DFT results

When NbTi₃Ge₄ [Pmmm, no. 47] is calculated with PBEsol, the unit cell volume is 126.3 Å³ and the number of atoms in the cell is 8.
We ran PET-OMat-S (machine-learned potential) on Sr₅CaCd₄ [P4/mmm, no. 123] and found that its unit cell volume (10 atoms) is 367.2 Å³ and its volume per atom is 36.72 Å³.
When Zr₅Sn₃O [P6₃/mcm, no. 193] is calculated with r2SCAN, the cell volume V (18 atoms) is 356.0 Å³.
We ran PBE on Co5Pd2 [C2/m] and found that its cell volume V (Z = 2) is 173.4 Å³.
We ran PET-MAD-S 1.6 (machine-learned potential) on HfPo [Fm3̄m, no. 225] and found that its unit cell volume is 217.5 Å³ and its number of formula units Z is 4.
When AlBiSe [P2₁/m, no. 11] is calculated with r2SCAN+D3(BJ), the unit-cell volume (Z = 2) is 179.2 Å³.
We ran SevenNet-0 (machine-learned potential) on Ta₄N₅ [I4/m, no. 87] and found that its cell volume V is 204.1 Å³ and its number of formula units Z is 2.
We ran PBE on rock-salt CsBr [Fm3̄m, no. 225] and found that its cell volume V (Z = 4) is 403.0 Å³.
When SrMn₂N₂ [I4/mmm, no. 139] is calculated with r2SCAN, the volume of the unit cell is 134.5 Å³ and the number of formula units Z is 2.
We ran r2SCAN on Mo2Rh9Cu [P4/mmm] and found that its unit cell volume is 165.7 Å³, its number of formula units Z is 1 and its volume per atom is 13.81 Å³.
We ran r2SCAN on Y₂Fe₂O₇ [Fd3̄m, no. 227] and found that its cell volume V (Z = 8) is 994.4 Å³ and its volume per atom is 11.30 Å³.
When Hg₆S₅Te [R3, no. 146] is calculated with Stillinger-Weber (force field), the cell volume (hexagonal axes) is 949.0 Å³ and the number of atoms in the cell is 36.
We ran PET-MAD-S 1.6 (machine-learned potential) on FeB-type HfSi and found that its unit cell volume (Z = 4) is 135.5 Å³.
We ran PBEsol on LiAg₂Ga [Fm3̄m, no. 225] and found that its cell volume V is 244.3 Å³ and its number of formula units Z is 4.
When BaCaAg₄Sn₄ [Cmmm, no. 65] is calculated with HSE06, the volume of the conventional unit cell is 521.4 Å³ and the number of formula units Z is 2.
When La₂FeRhTe₆ [C2/m, no. 12] is calculated with r2SCAN+rVV10, the volume of the conventional unit cell is 1153 Å³ and the number of atoms in the cell is 40.
We ran PBE+D3(BJ) on MoSeTe [P3m1, no. 156] and found that its unit-cell volume is 261.1 Å³, its number of atoms in the cell is 12 and its volume per atom is 21.76 Å³.
We ran r2SCAN on alpha-AgAlO₂ and found that its cell volume V (hexagonal axes) is 131.9 Å³ and its number of formula units Z is 3.
We ran PBE on Ga₄SbAs₃ [I4̄2m, no. 121] and found that its volume of the unit cell is 404.2 Å³ and its number of atoms in the cell is 16.
We ran PBE on K₂PtF₆ [P3̄m1, no. 164] and found that its unit cell volume is 144.8 Å³ and its number of atoms in the cell is 9.
We ran HSE06+D3 on C₈H₁₉AlCl₂N₂ [P2₁, no. 4] and found that its conventional cell volume is 608.7 Å³ and its number of atoms in the cell is 64.
We ran vdW-DF3-opt2 on Cu2ScInS3Te [P1] and found that its unit cell volume is 177.2 Å³ and its number of formula units Z is 1.
We ran r2SCAN+D3(BJ) on Mg₂Al₂O₅ [Ima2, no. 46] and found that its unit-cell volume is 343.7 Å³, its number of atoms in the cell is 36 and its volume per atom is 9.548 Å³.
When Ge₃Se₂Te [C2/c, no. 15] is calculated with LDA, the cell volume (Z = 4) is 552.4 Å³.